First-principles data

[SCAN] YNbO4 (yttrium orthoniobate) in P-4m2: cell volume V (Z = 1) = 69.32 Å³
[r²SCAN] Ca2HgSn in Fm-3m: volume of the conventional unit cell (Z = 4) = 446.9 Å³
[PET-MAD-S 1.6 (machine-learned potential)] Ba2PtPdPb4 in Amm2: unit cell volume (16 atoms) = 466.3 Å³
[r2SCAN+rVV10] CdHfS3 in R-3: cell volume V (hexagonal axes, Z = 6) = 652.5 Å³
[r²SCAN] TiAuAl in F-43m: cell volume = 223.5 Å³, number of formula units Z = 4
[MACE-MPA-0+D3(BJ) (machine-learned potential)] Ga4Al2P5As in Pmm2: unit cell volume = 247.7 Å³, number of atoms in the cell = 12
[rVV10] SnTeS4 in C2/m: volume of the unit cell (12 atoms) = 292.8 Å³
[LDA] CSe2 (carbon diselenide) in P6_3/mmc (remark: doubtful: it relaxed to a cell whose proportions differ from the given one's by over 8%): conventional cell volume = 95.49 Å³, number of formula units Z = 2
[PBE+U] AgCo2AsO4 in Pmn21: unit cell volume (Z = 2) = 230.7 Å³
[r²SCAN] Y2TaO5 in Cm: unit-cell volume (32 atoms) = 439.0 Å³
[GGA-PBEsol] PbVO3Cl in Pnma: unit-cell volume (Z = 4) = 376.4 Å³, volume per atom = 15.68 Å³
[PET-MAD-S 1.6 (machine-learned potential)] CaHN in Pnma: unit cell volume = 135.8 Å³, number of formula units Z = 4
[GGA-PBEsol] MoAl2 in I4/mmm: cell volume (Z = 2) = 90.34 Å³
[r²SCAN] Ti3Cu4Si6 in I4/mmm: cell volume = 349.7 Å³, number of atoms in the cell = 26
[MACE-MPA-0 (machine-learned potential)] InGa2Al2P5 in Cm: unit cell volume = 438.2 Å³, number of formula units Z = 2
[GGA-PBEsol] Sn2SbBr in P-6m2: volume of the conventional unit cell = 123.1 Å³, number of atoms in the cell = 4, volume per atom = 30.78 Å³
[EAM (force field)] Co2NiCu in R3m: cell volume V (hexagonal axes, 12 atoms) = 134.9 Å³
[PBE+D3(BJ)] Li2Be2CSe in P4mm: unit cell volume (6 atoms) = 64.22 Å³
[LDA] MgCuAsBr in P4/mmm: volume of the unit cell (4 atoms) = 74.91 Å³, volume per atom = 18.73 Å³
[r²SCAN] SrGe2OF4 in I4/mmm: unit-cell volume = 242.6 Å³, number of formula units Z = 2
[r2SCAN+rVV10] CsCuSc2Se4 in Cmcm: unit cell volume = 781.8 Å³, number of atoms in the cell = 32
[r2SCAN+rVV10] SiSe2 (silicon(IV) selenide) in I-42d: volume of the unit cell (Z = 4) = 306.7 Å³
[r²SCAN] InBeAs in P6_3/mmc: unit cell volume (6 atoms) = 124.7 Å³
[r2SCAN+rVV10] HgCdAsBr2 in P2_1/c: cell volume = 553.6 Å³, number of formula units Z = 4